formula & space group & functional & result \\
\hline
TiAgAl & I4mm & MACE-MPA-0 (machine-learned potential) & stiffness matrix element C44 85.72 GPa; ν$_{H}$ 0.299; longitudinal wave speed c$_{L}$ in a polycrystal 5.516 km s⁻¹; polycrystalline transverse sound velocity 2.955 km s⁻¹; Debye characteristic temperature from elastic data 386.5 K \\
SnSi$_{3}$ & P3m1, #156 & GGA-PBEsol & stiffness matrix element C44 35.22 GPa; ν$_{H}$ 0.269; calculated Vickers hardness (empirical relation) 6.078 GPa; longitudinal wave speed c$_{L}$ in a polycrystal 5.925 km s⁻¹; polycrystalline transverse sound velocity 3.331 km s⁻¹; Debye characteristic temperature from elastic data 386.8 K \\